First-principles data

ScTaO₄ (space group No. 12) by r2SCAN -> average volume per atom 13.7 Å^3/atom
NaMn₂VF₈ (space group No. 65) by r2SCAN+U -> average volume per atom 13.0 Å^3/atom
Pb₂(Se₂)(SeH)₂ (space group No. 1) by r2SCAN+rVV10 -> average volume per atom 24.9 Å^3/atom
Na₂BaSrBi₂ (space group No. 115) by PBEsol+D3 -> average volume per atom 39.0 Å^3/atom
Zn₂AlCr₃Se₈ (space group No. 166) by r2SCAN -> average volume per atom 21.0 Å^3/atom
Pd₈AgSb₂ (space group No. 71) by r2SCAN -> average volume per atom 16.6 Å^3/atom
Ag₆MgBr₈ (space group No. 225) by r2SCAN+rVV10 -> average volume per atom 24.9 Å^3/atom
Cs₂LiCuCl₆ (space group No. 139) by r2SCAN+rVV10 -> average volume per atom 26.1 Å^3/atom